DFT results

## AlGaN2(100) [Pmc2_1] [wurtzite (11-20)] covered by Pd3S(001) [Cmcm]
r2SCAN+rVV10 results
shortest distance across: 2.14 Å

## tapiolite-(Mn) (manganese(II) tantalate), at 300 K
r2SCAN+U results
lattice thermal conductivity (a): 6.7 W/(m K)
lattice thermal conductivity (b): 6.7 W/(m K)
lattice thermal conductivity (c): 5.9 W/(m K)

## Sc6AuSb2 (space group P-62m)
r²SCAN results
net spin moment (with spin-orbit coupling): 5.36 μB per formula unit

## CsCoMo2O8 (space group C2/m)
r2SCAN + SOC results
r2SCAN gap with the coupling: 1.83 eV

## zinc tin antimonide (110) [I-42d] covered by copper dialuminide (211) [I4/mcm]
r2SCAN+rVV10 results
shortest distance across: 2.39 Å
interface dipole: -0.23 eV

## vacancy-ordered double perovskite rubidium hexaiodoplatinate(IV), (111) face, RbI3-terminated, with Pt beneath, from the bulk band edges
r2SCAN+rVV10 results
surface electron affinity: 5.15 eV

## Ni8Pd6Cu (space group P-1)
r²SCAN results
mean Bader charge (Ni): 0.18 e
mean Bader charge (Pd): -0.26 e
mean Bader charge (Cu): 0.16 e

## Na2AuSn3 (space group P6_3/mmc)
r²SCAN results
remark: metallic, and in good metals electrons carry most of the heat
bulk over shear modulus: 2.07
longitudinal sound speed: 3.25 km/s
transverse sound speed: 1.76 km/s
mean sound speed: 1.96 km/s
Debye temperature: 198 K
minimum lattice thermal conductivity: 0.43 W/(m K)

## InGa3Al (space group C2/m)
r²SCAN results
permittivity at 633 nm (ε1): -42
permittivity at 633 nm (ε2): 34

## InSbSeTe2, ultrathin sheet
EV93 results
remark: doubtful
electron affinity: 4.27 eV

## Ca2CuAu3Zn4 (space group P-4m2)
r²SCAN results
states at the Fermi level: 0.39 per eV per atom

## 4H silicon carbide (0001)B covered by CaSnF6(01-12) [R-3], lattice match 3
r2SCAN+rVV10 results
shortest distance across: 1.83 Å

## Mn2Pt8P (space group P4/mmm)
r²SCAN results
absorption of a small sphere in water (400 to 700 nm): 12 μm²/μm³
absorption of a small sphere in water (700 to 1350 nm): 4.2 μm²/μm³

## SrAcIn2 (space group Fm-3m)
r²SCAN results
mean energy of a set of vacancies: 0.88 eV

## Y3Au4In2 (space group Amm2)
r²SCAN results
remark: metallic, and in good metals electrons carry most of the heat
bulk over shear modulus: 2.56
longitudinal sound speed: 3.69 km/s
transverse sound speed: 1.87 km/s
mean sound speed: 2.10 km/s
Debye temperature: 222 K
minimum lattice thermal conductivity: 0.52 W/(m K)

## Mn4SiC2As (space group P-6m2)
HSEsol results
remark: not the ground state; doubtful
volume: 11.5 Å³/atom